DFT results

BaBiGaO4 (P2_1/m)
functional: r2SCAN
isochoric heat capacity (50 K): 45.5 J/(mol K)
isochoric heat capacity (100 K): 81.9 J/(mol K)
isochoric heat capacity (200 K): 121.8 J/(mol K)
isochoric heat capacity (298 K): 143.5 J/(mol K)
isochoric heat capacity (600 K): 165.2 J/(mol K)
isochoric heat capacity (1000 K): 170.8 J/(mol K)

ScCo2Sn (Fm-3m)
functional: r2SCAN
isochoric heat capacity (50 K): 18.8 J/(mol K)
isochoric heat capacity (100 K): 56.8 J/(mol K)
isochoric heat capacity (200 K): 85.2 J/(mol K)
isochoric heat capacity (298 K): 92.8 J/(mol K)
isochoric heat capacity (600 K): 98.0 J/(mol K)
isochoric heat capacity (1000 K): 99.2 J/(mol K)

NiCu2Zn (P4/mmm)
functional: r2SCAN
isochoric heat capacity (50 K): 20.8 J/(mol K)
isochoric heat capacity (100 K): 59.6 J/(mol K)
isochoric heat capacity (200 K): 86.4 J/(mol K)
isochoric heat capacity (298 K): 93.6 J/(mol K)
isochoric heat capacity (600 K): 98.0 J/(mol K)
isochoric heat capacity (1000 K): 99.2 J/(mol K)

Cs2Li2SiO4 (P-1)
functional: r2SCAN
isochoric heat capacity (50 K): 46.8 J/(mol K)
isochoric heat capacity (100 K): 84.6 J/(mol K)
isochoric heat capacity (200 K): 136.8 J/(mol K)
isochoric heat capacity (298 K): 168.3 J/(mol K)
isochoric heat capacity (600 K): 205.2 J/(mol K)
isochoric heat capacity (1000 K): 216.9 J/(mol K)

K6CdTe4 (P6_3mc)
functional: r2SCAN+rVV10
isochoric heat capacity (50 K): 158 J/(mol K)
isochoric heat capacity (100 K): 233 J/(mol K)
isochoric heat capacity (200 K): 263 J/(mol K)
isochoric heat capacity (298 K): 270 J/(mol K)
isochoric heat capacity (600 K): 273 J/(mol K)
isochoric heat capacity (1000 K): 274 J/(mol K)

Al(SO4)F (C2/c)
functional: r2SCAN
isochoric heat capacity (50 K): 10.5 J/(mol K)
isochoric heat capacity (100 K): 35.7 J/(mol K)
isochoric heat capacity (200 K): 79.8 J/(mol K)
isochoric heat capacity (298 K): 108.5 J/(mol K)
isochoric heat capacity (600 K): 147.7 J/(mol K)
isochoric heat capacity (1000 K): 163.8 J/(mol K)

La5Nb2O12 (C2/m)
functional: r2SCAN
isochoric heat capacity (50 K): 68 J/(mol K)
isochoric heat capacity (100 K): 179 J/(mol K)
isochoric heat capacity (200 K): 325 J/(mol K)
isochoric heat capacity (298 K): 390 J/(mol K)
isochoric heat capacity (600 K): 450 J/(mol K)
isochoric heat capacity (1000 K): 466 J/(mol K)

ScAsO3 (C2/c)
functional: r2SCAN
isochoric heat capacity (50 K): 13.5 J/(mol K)
isochoric heat capacity (100 K): 38.0 J/(mol K)
isochoric heat capacity (200 K): 75.5 J/(mol K)
isochoric heat capacity (298 K): 95.5 J/(mol K)
isochoric heat capacity (600 K): 115.5 J/(mol K)
isochoric heat capacity (1000 K): 121.5 J/(mol K)

SrCrVO5 (C2/c)
functional: r2SCAN+U
isochoric heat capacity (50 K): 21.6 J/(mol K)
isochoric heat capacity (100 K): 62.4 J/(mol K)
isochoric heat capacity (200 K): 119.2 J/(mol K)
isochoric heat capacity (298 K): 148.8 J/(mol K)
isochoric heat capacity (600 K): 182.4 J/(mol K)
isochoric heat capacity (1000 K): 192.8 J/(mol K)

sinoite (Si2ON2)
functional: r2SCAN
isochoric heat capacity (50 K): 3.5 J/(mol K)
isochoric heat capacity (100 K): 17.0 J/(mol K)
isochoric heat capacity (200 K): 45.5 J/(mol K)
isochoric heat capacity (298 K): 67.5 J/(mol K)
isochoric heat capacity (600 K): 102.0 J/(mol K)
isochoric heat capacity (1000 K): 115.5 J/(mol K)

KPO2NH (R-3)
functional: r2SCAN
isochoric heat capacity (50 K): 20.4 J/(mol K)
isochoric heat capacity (100 K): 43.2 J/(mol K)
isochoric heat capacity (200 K): 70.2 J/(mol K)
isochoric heat capacity (298 K): 88.8 J/(mol K)
isochoric heat capacity (600 K): 118.8 J/(mol K)
isochoric heat capacity (1000 K): 133.2 J/(mol K)

Cs2HgO2 (I4/mmm)
functional: r2SCAN+rVV10
isochoric heat capacity (50 K): 63.0 J/(mol K)
isochoric heat capacity (100 K): 88.5 J/(mol K)
isochoric heat capacity (200 K): 105.5 J/(mol K)
isochoric heat capacity (298 K): 113.5 J/(mol K)
isochoric heat capacity (600 K): 121.0 J/(mol K)
isochoric heat capacity (1000 K): 123.5 J/(mol K)

SrMgNi(PO4)2 (P-1)
functional: r2SCAN+U
isochoric heat capacity (50 K): 30 J/(mol K)
isochoric heat capacity (100 K): 88 J/(mol K)
isochoric heat capacity (200 K): 170 J/(mol K)
isochoric heat capacity (298 K): 218 J/(mol K)
isochoric heat capacity (600 K): 283 J/(mol K)
isochoric heat capacity (1000 K): 308 J/(mol K)

SmBS3 (Pna2_1)
functional: r2SCAN
isochoric heat capacity (50 K): 26.5 J/(mol K)
isochoric heat capacity (100 K): 58.0 J/(mol K)
isochoric heat capacity (200 K): 88.0 J/(mol K)
isochoric heat capacity (298 K): 102.0 J/(mol K)
isochoric heat capacity (600 K): 117.0 J/(mol K)
isochoric heat capacity (1000 K): 121.5 J/(mol K)

Ba2NdNbO6 (C2/m)
functional: r2SCAN
isochoric heat capacity (50 K): 59 J/(mol K)
isochoric heat capacity (100 K): 118 J/(mol K)
isochoric heat capacity (200 K): 182 J/(mol K)
isochoric heat capacity (298 K): 211 J/(mol K)
isochoric heat capacity (600 K): 238 J/(mol K)
isochoric heat capacity (1000 K): 245 J/(mol K)

MgFeGaO4 (Imma)
functional: r2SCAN+U
isochoric heat capacity (50 K): 9.8 J/(mol K)
isochoric heat capacity (100 K): 40.6 J/(mol K)
isochoric heat capacity (200 K): 98.7 J/(mol K)
isochoric heat capacity (298 K): 130.2 J/(mol K)
isochoric heat capacity (600 K): 161.7 J/(mol K)
isochoric heat capacity (1000 K): 169.4 J/(mol K)

Ba3Cu2O4F2 (I4/mmm)
functional: r2SCAN
isochoric heat capacity (50 K): 59 J/(mol K)
isochoric heat capacity (100 K): 141 J/(mol K)
isochoric heat capacity (200 K): 218 J/(mol K)
isochoric heat capacity (298 K): 244 J/(mol K)
isochoric heat capacity (600 K): 266 J/(mol K)
isochoric heat capacity (1000 K): 272 J/(mol K)

ordered CdSe0.5S0.5 (P3m1)
functional: r2SCAN+rVV10
isochoric heat capacity (50 K): 19.8 J/(mol K)
isochoric heat capacity (100 K): 33.8 J/(mol K)
isochoric heat capacity (200 K): 44.4 J/(mol K)
isochoric heat capacity (298 K): 47.2 J/(mol K)
isochoric heat capacity (600 K): 49.2 J/(mol K)
isochoric heat capacity (1000 K): 49.6 J/(mol K)

HoNiSb (F-43m)
functional: r2SCAN
isochoric heat capacity (50 K): 24.9 J/(mol K)
isochoric heat capacity (100 K): 53.4 J/(mol K)
isochoric heat capacity (200 K): 68.4 J/(mol K)
isochoric heat capacity (298 K): 72.0 J/(mol K)
isochoric heat capacity (600 K): 74.1 J/(mol K)
isochoric heat capacity (1000 K): 74.7 J/(mol K)

CeRhAs (Pnma)
functional: r2SCAN
isochoric heat capacity (50 K): 33.0 J/(mol K)
isochoric heat capacity (100 K): 55.8 J/(mol K)
isochoric heat capacity (200 K): 68.7 J/(mol K)
isochoric heat capacity (298 K): 72.0 J/(mol K)
isochoric heat capacity (600 K): 74.1 J/(mol K)
isochoric heat capacity (1000 K): 74.7 J/(mol K)

BaLaZrN3 (P2_1/m)
functional: r2SCAN
isochoric heat capacity (50 K): 32.4 J/(mol K)
isochoric heat capacity (100 K): 69.6 J/(mol K)
isochoric heat capacity (200 K): 110.4 J/(mol K)
isochoric heat capacity (298 K): 127.8 J/(mol K)
isochoric heat capacity (600 K): 143.4 J/(mol K)
isochoric heat capacity (1000 K): 147.0 J/(mol K)

Aurivillius-phase SrBi2Ta2O9 (Cmc2_1)
functional: r2SCAN
isochoric heat capacity (50 K): 64 J/(mol K)
isochoric heat capacity (100 K): 140 J/(mol K)
isochoric heat capacity (200 K): 235 J/(mol K)
isochoric heat capacity (298 K): 280 J/(mol K)
isochoric heat capacity (600 K): 328 J/(mol K)
isochoric heat capacity (1000 K): 342 J/(mol K)
measured: heat capacity = 286.6 J/(mol K) (298.15 K)

Sr6CaZr(BO3)6 (R-3)
functional: r2SCAN
isochoric heat capacity (50 K): 109 J/(mol K)
isochoric heat capacity (100 K): 272 J/(mol K)
isochoric heat capacity (200 K): 448 J/(mol K)
isochoric heat capacity (298 K): 547 J/(mol K)
isochoric heat capacity (600 K): 691 J/(mol K)
isochoric heat capacity (1000 K): 752 J/(mol K)

CrH2 (I4/mmm)
functional: r2SCAN
isochoric heat capacity (50 K): 4.2 J/(mol K)
isochoric heat capacity (100 K): 14.1 J/(mol K)
isochoric heat capacity (200 K): 23.4 J/(mol K)
isochoric heat capacity (298 K): 32.1 J/(mol K)
isochoric heat capacity (600 K): 54.9 J/(mol K)
isochoric heat capacity (1000 K): 66.3 J/(mol K)